DFT results

Formula, Space group, Functional, Remark, Result
tetragonal NaTa₁₂Nb₄W₅TeSe, P4mm, r²SCAN, -, unit cell volume 432.2 Å³; number of atoms in the cell 24
RbH, P63/mmc, PBEsol, -, unit cell volume (Z = 2) 102.0 Å³
CuAu-ordered InGaSb₂, -, PBE, -, volume of the conventional unit cell 131.8 Å³; number of formula units Z 1
cubic AgSnSb, F-43m, LDA, -, cell volume (12 atoms) 300.4 Å³; volume per atom 25.03 Å³
YGaCO, R-3m, r²SCAN, -, "unit cell volume (hexagonal axes, Z = 6) 327.6 Å³"
tetragonal TiW₅Cu₂, P-4m2, r²SCAN, -, unit-cell volume (8 atoms) 118.9 Å³
tetragonal Tl₂HgSiSe₄, I-42m, MACE-MPA-0 (machine-learned potential), -, unit cell volume (16 atoms) 471.8 Å³; volume per atom 29.49 Å³
monoclinic VPd, P2/m, LDA, -, cell volume 26.56 Å³; number of atoms in the cell 2
tetragonal La₃AuN₃, P4/mmm, r2SCAN+SOC, -, conventional cell volume 129.0 Å³; number of formula units Z 1
rhombohedral (C₂N₂)(Cl₂), R-3m, HSE06+D3, -, "volume of the conventional unit cell (hexagonal axes, 18 atoms) 367.0 Å³"
trigonal ZnSnN₂, P3m1, PET-MAD-S 1.6+D3(BJ) (machine-learned potential), -, volume of the unit cell 53.66 Å³; number of atoms in the cell 4; volume per atom 13.41 Å³
Mo3NbS4Se4, P3m1, GFN1-xTB (tight binding), doubtful: it relaxed to a cell whose proportions differ from the given one's by over 8%, unit cell volume (12 atoms) 219.5 Å³; volume per atom 18.29 Å³
InAsO3, R3m, r2SCAN+rVV10, -, "unit cell volume (hexagonal axes, 15 atoms) 230.4 Å³; volume per atom 15.36 Å³"
triclinic Ta₄Si₂Te₅S₃, P1, r2SCAN+rVV10, -, conventional cell volume (14 atoms) 327.9 Å³
tetragonal CrTiN₂, P4/mmm, PBEsol, -, cell volume V 35.72 Å³; number of atoms in the cell 4
Sb2Se3, P21/m, HSE06, -, cell volume (10 atoms) 299.4 Å³; volume per atom 29.94 Å³